At the r²SCAN+U level, rhombohedral Nb₃PuK₂O₁₂ (space group R3̄m) shows a n(Nb 4d) per atom summed over filled states of 2.5, a mean energy of the filled niobium 4d states measured from the valence band edge of -3.47 eV, a n(O 2p) per atom summed over filled states of 4.7 and a mean energy of the filled oxygen 2p states measured from the valence band edge of -2.13 eV.
At the r2SCAN level, Co3Si (space group Fm-3m) shows a n(Co 3d) per atom summed over filled states of 7.9, an occupied Co 3d band centre relative to EF of -2.74 eV, a n(Si 3p) per atom summed over filled states of 3.2 and an occupied Si 3p band centre relative to EF of -5.08 eV.